With r2SCAN+rVV10, we obtain for CsTlHfCl6 [P-31c] a number of 3p electrons per chlorine atom in filled states of 5.5 and a barycentre of the filled part of the Cl 3p band referenced to the valence band edge E_v of -1.52 eV.